DFT results

CSi3 (P-3m1); GFN1-xTB (tight binding); conventional cell volume: 130.3 Å³; number of atoms in the cell: 8
Zr4NiSi (P4/mcc); r2SCAN meta-GGA; unit cell volume: 227.6 Å³; number of atoms in the cell: 12